## Hf6VIr5 (space group Cmmm)
r2SCAN results
E_hull: 73 meV/atom
cohesive energy Ec: 7.39 eV atom⁻¹
DOS(EF): 0.58 per eV per atom
γ_bare: 16.4 mJ/(mol K²)
crystal density: 16.7 g/cm^3
formation energy per atom including spin-orbit coupling: -0.856 eV atom⁻¹

## HNiS2 (space group Pmn21)
PBEsol+DMFT results
coefficient of the T-linear term in the electronic heat capacity: 2.844 mJ/(mol K²)

## Rb2RhF6 (space group P-3m1), (11-20) surface, slab thickness = 8.8 Å
PBEsol+DMFT results
coefficient of the T-linear term in the electronic heat capacity: 36.774 mJ/(mol K²)

## Zr3RhIr2Al3 (space group P-62m)
r2SCAN results
E_hull: 21 meV/atom
cohesive energy Ec: 6.27 eV atom⁻¹
DOS(EF): 0.46 per eV per atom
γ_bare: 9.81 mJ/(mol K²)
crystal density: 9.01 g/cm^3
formation energy per atom including spin-orbit coupling: -0.987 eV atom⁻¹

## LaYS3 (space group P21/m)
r2SCAN results
constant-volume heat capacity (Cv, 50 K): 30.5 J/(mol K)
constant-volume heat capacity (Cv, 100 K): 73.0 J/(mol K)
constant-volume heat capacity (Cv, 200 K): 106.5 J/(mol K)
constant-volume heat capacity (Cv, 298 K): 116.0 J/(mol K)
constant-volume heat capacity (Cv, 600 K): 122.5 J/(mol K)
constant-volume heat capacity (Cv, 1000 K): 124.0 J/(mol K)

## ScV2O6 (space group Cm)
r2SCAN+U results
constant-volume heat capacity (Cv, 50 K): 22.5 J/(mol K)
constant-volume heat capacity (Cv, 100 K): 65.7 J/(mol K)
constant-volume heat capacity (Cv, 200 K): 128.7 J/(mol K)
constant-volume heat capacity (Cv, 298 K): 162.9 J/(mol K)
constant-volume heat capacity (Cv, 600 K): 203.4 J/(mol K)
constant-volume heat capacity (Cv, 1000 K): 216.0 J/(mol K)

## TiSnVS6 (space group P-31c)
PBEsol+DMFT results
coefficient of the T-linear term in the electronic heat capacity: 17.856 mJ/(mol K²)

## Sr3In2Si2 (space group Immm)
r2SCAN results
E_hull: 67 meV/atom
cohesive energy Ec: 3.30 eV atom⁻¹
DOS(EF): 0.26 per eV per atom
γ_bare: 4.27 mJ/(mol K²)
crystal density: 4.31 g/cm^3

## Pb2MgS2Se (space group I4/mmm)
PBEsol results
S(298.15 K): 246.24 J/(mol K)

## Ba3Pt2As4 (space group C2/m)
r2SCAN+rVV10 results
E_hull: 20 meV/atom
cohesive energy Ec: 4.56 eV atom⁻¹
DOS(EF): 0.37 per eV per atom
γ_bare: 7.83 mJ/(mol K²)
crystal density: 7.79 g/cm^3
formation energy per atom including spin-orbit coupling: -1.083 eV atom⁻¹

## TiNiGeSi (space group Pmn21)
PBEsol+DMFT results
coefficient of the T-linear term in the electronic heat capacity: 2.712 mJ/(mol K²)

## SrCaY2Te4 (space group P2/m)
r2SCAN+rVV10 results
E_hull: 38 meV/atom
cohesive energy Ec: 4.60 eV atom⁻¹
DOS(EF): 0.44 per eV per atom
γ_bare: 8.32 mJ/(mol K²)
crystal density: 5.43 g/cm^3
formation energy per atom including spin-orbit coupling: -1.734 eV atom⁻¹

## MnPt3Co2 (space group Pm), lattice parameters set to MnFe3Co2 values
PBEsol+DMFT results
coefficient of the T-linear term in the electronic heat capacity: 45.720 mJ/(mol K²)

## CaNiGe3 (space group Cmmm)
r2SCAN results
E_hull: 0.0 meV/atom
cohesive energy Ec: 4.13 eV atom⁻¹
DOS(EF): 0.32 per eV per atom
γ_bare: 3.75 mJ/(mol K²)
crystal density: 5.71 g/cm^3

## LaScRu (space group P4/nmm)
PBEsol+DMFT results
coefficient of the T-linear term in the electronic heat capacity: 5.709 mJ/(mol K²)

## YNb2Ni9 (space group R-3m)
r2SCAN results
E_hull: 67 meV/atom
cohesive energy Ec: 5.14 eV atom⁻¹
DOS(EF): 0.93 per eV per atom
γ_bare: 26.3 mJ/(mol K²)
crystal density: 8.63 g/cm^3

## DyCoAl2 (space group Cmcm)
PBEsol+DMFT results
coefficient of the T-linear term in the electronic heat capacity: 6.632 mJ/(mol K²)

## CoAl2O4 spinel
r2SCAN+U results
S_vib(50 K): 2.1 J/(mol K)
S_vib(100 K): 12.6 J/(mol K)
S_vib(200 K): 49.7 J/(mol K)
S_vib(298 K): 89.6 J/(mol K)
S_vib(600 K): 187.6 J/(mol K)
S_vib(1000 K): 270.9 J/(mol K)
observed: standard entropy = 99.6 J/(mol K) (cubic, 298 K)

## NbW (space group Cmmm)
PBEsol+DMFT results
coefficient of the T-linear term in the electronic heat capacity: 2.890 mJ/(mol K²)

## Mg3Pd2Sn3 (space group Cmcm)
r2SCAN results
E_hull: 86 meV/atom
cohesive energy Ec: 3.26 eV atom⁻¹
DOS(EF): 0.43 per eV per atom
γ_bare: 8.16 mJ/(mol K²)
crystal density: 6.28 g/cm^3
formation energy per atom including spin-orbit coupling: -0.373 eV atom⁻¹

## V5GaGe2 (space group I4/mcm)
r2SCAN results
E_hull: 0.0 meV/atom
cohesive energy Ec: 4.65 eV atom⁻¹
DOS(EF): 0.85 per eV per atom
γ_bare: 15.92 mJ/(mol K²)
crystal density: 7.00 g/cm^3

## RhAu2Zn4 (space group I4/mmm)
r2SCAN results
E_hull: 98 meV/atom
cohesive energy Ec: 2.82 eV atom⁻¹
DOS(EF): 0.37 per eV per atom
γ_bare: 6.16 mJ/(mol K²)
crystal density: 11.23 g/cm^3
formation energy per atom including spin-orbit coupling: -0.233 eV atom⁻¹

## Ir3PdGa4 (space group P4/mmm)
r2SCAN results
E_hull: 58 meV/atom
cohesive energy Ec: 5.04 eV atom⁻¹
DOS(EF): 0.39 per eV per atom
γ_bare: 7.36 mJ/(mol K²)
crystal density: 14.25 g/cm^3
formation energy per atom including spin-orbit coupling: -0.419 eV atom⁻¹

## Sr2BiRuO6 (space group P2_1/c)
r2SCAN results
constant-volume heat capacity (Cv, 50 K): 51 J/(mol K)
constant-volume heat capacity (Cv, 100 K): 111 J/(mol K)
constant-volume heat capacity (Cv, 200 K): 181 J/(mol K)
constant-volume heat capacity (Cv, 298 K): 211 J/(mol K)
constant-volume heat capacity (Cv, 600 K): 238 J/(mol K)
constant-volume heat capacity (Cv, 1000 K): 245 J/(mol K)

## Y2Au4ZnIn (space group P4/mmm)
r2SCAN results
E_hull: 41 meV/atom
cohesive energy Ec: 3.94 eV atom⁻¹
DOS(EF): 0.45 per eV per atom
γ_bare: 8.48 mJ/(mol K²)
crystal density: 11.74 g/cm^3
formation energy per atom including spin-orbit coupling: -0.718 eV atom⁻¹

## NaSnS2 (space group R-3m)
r2SCAN results
E_hull: 90 meV/atom
cohesive energy Ec: 3.37 eV atom⁻¹
DOS(EF): 0.58 per eV per atom
γ_bare: 5.48 mJ/(mol K²)
crystal density: 3.89 g/cm^3
formation energy per atom including spin-orbit coupling: -0.801 eV atom⁻¹

## HfPtVS6 (space group P312), on the lattice of HfZrVS6
PBEsol+DMFT results
coefficient of the T-linear term in the electronic heat capacity: 59.409 mJ/(mol K²)

## RhPd4 (space group C2/m)
PBEsol+DMFT results
coefficient of the T-linear term in the electronic heat capacity: 23.790 mJ/(mol K²)

## Bi2InTe4 (space group R-3m)
r2SCAN+rVV10 results
E_hull: 36 meV/atom
cohesive energy Ec: 2.82 eV atom⁻¹
DOS(EF): 0.47 per eV per atom
γ_bare: 7.70 mJ/(mol K²)
crystal density: 7.36 g/cm^3
formation energy per atom including spin-orbit coupling: -0.229 eV atom⁻¹

## V4NiGeC2 (space group P-6m2)
r2SCAN results
E_hull: 108 meV/atom
cohesive energy Ec: 5.73 eV atom⁻¹
DOS(EF): 0.50 per eV per atom
γ_bare: 9.52 mJ/(mol K²)
crystal density: 6.62 g/cm^3

## TiCoP (space group Pnma)
r2SCAN+DMFT at 600 K with a fixed double counting results
magnetic-ion contribution to the states at the poorer edge of the DMFT gap (0 if there is no gap or a wide band sets it): 0.00 %
electronic heat capacity coefficient by DMFT: 1.05 mJ/(mol K²)

## CrVO4-type InVO4
r2SCAN results
linear CTE α_avg (300 K): 4.759 ppm/K
average Grüneisen parameter at 300 K: 0.508
isobaric heat capacity at 300 K: 110.04 J/(mol K)
S(298.15 K): 114.12 J/(mol K)